tetragonal Ta3Si (P42/n), (210) slab by r2SCAN+rVV10 => workfunction 3.92 eV
monoclinic Zr3N4 (C2/m) by DFT (r2SCAN) => formation energy per atom -1.79 eV/atom